Calculated properties

r2SCAN+D3(BJ) predicts that rhombohedral VSn<sub>2</sub>Se<sub>6</sub> in R-3, No. 148 has a cell volume (hexagonal axes, 27 atoms) of 652.9 Å³.
r2SCAN gives hexagonal Zr<sub>2</sub>Fe<sub>3</sub>Al in P6<sub>3</sub>/mmc, No. 194 a cell volume (Z = 2) of 183.1 Å³.
PBEsol predicts that trigonal BaYCu<sub>2</sub>Ga<sub>2</sub> in P-3m1, No. 164 has a cell volume (Z = 1) of 133.0 Å³.
r2SCAN predicts that monoclinic BaSrBiInO<sub>6</sub> in P2<sub>1</sub>, No. 4 has a cell volume (20 atoms) of 294.4 Å³ and a volume per atom of 14.72 Å³.
PBE gives rhombohedral LaSc<sub>2</sub>FeO<sub>6</sub> in R3, No. 146 a cell volume (hexagonal axes, 30 atoms) of 379.5 Å³.
r2SCAN predicts that NiRhCu in P3m1 has a cell volume (Z = 1) of 36.57 Å³ and a volume per atom of 12.19 Å³.
r2SCAN predicts that monoclinic Sc<sub>4</sub>As<sub>2</sub>SbSe in P2/m, No. 10 has a cell volume of 174.4 Å³, a number of formula units Z of 1 and a volume per atom of 21.80 Å³.
LDA gives tetragonal zinc gallium selenide in P-42m, No. 111 a cell volume of 159.8 Å³ and a number of formula units Z of 1.
PBEsol predicts that MgCdSn2P4 in I-4 has a cell volume (16 atoms) of 398.8 Å³.
r2SCAN+rVV10 gives tetragonal Ti<sub>2</sub>Ni<sub>5</sub>Pd in I4/mmm, No. 139 a cell volume (16 atoms) of 190.3 Å³.
OFR2 gives Rb2RuBr6 in Fm-3m a cell volume (36 atoms) of 1085 Å³.
HSE06 gives orthorhombic BaCaLu<sub>2</sub>O<sub>5</sub> in Cmcm, No. 63 a cell volume (Z = 4) of 537.1 Å³.
r2SCAN gives NaWO3 in Pnma a cell volume (20 atoms) of 229.2 Å³.
r2SCAN gives PdTl in P63/mmc a cell volume (4 atoms) of 86.60 Å³ and a volume per atom of 21.65 Å³.
r2SCAN+rVV10 gives monoclinic RhGa<sub>3</sub>P<sub>2</sub> in Cm, No. 8 a cell volume (Z = 26) of 2811 Å³.
r2SCAN predicts that LuPt2Zn3 in P6/mmm has a cell volume of 99.72 Å³, a number of formula units Z of 1 and a volume per atom of 16.62 Å³.
PBEsol predicts that tetragonal W<sub>2</sub>Ga in I4/mcm, No. 140 has a cell volume (12 atoms) of 180.8 Å³.
PET-OMat-S (machine-learned potential) gives CdZn2S3 in Cc a cell volume of 528.2 Å³ and a number of formula units Z of 4.
PET-MAD-S 1.6 (machine-learned potential) gives hexagonal LaHg<sub>2</sub> in P6/mmm, No. 191 a cell volume (3 atoms) of 79.58 Å³.
r2SCAN+U gives monoclinic gadolinium molybdate in C2/c, No. 15 a cell volume (68 atoms) of 937.0 Å³.
r2SCAN gives hexagonal La<sub>3</sub>CSb in P6<sub>3</sub>/mmc, No. 194 a cell volume of 275.8 Å³ and a number of formula units Z of 2.
r2SCAN predicts that monoclinic Sc<sub>4</sub>PSeS<sub>2</sub> in P2/m, No. 10 has a cell volume of 149.9 Å³ and a number of atoms in the cell of 8.
PBE+U predicts that Ho4Gd2Ni2Al in Immm has a cell volume (Z = 4) of 891.7 Å³.
HSE06 predicts that tetragonal TiRu<sub>2</sub>Ni in P4/mmm, No. 123 has a cell volume (Z = 1) of 51.76 Å³.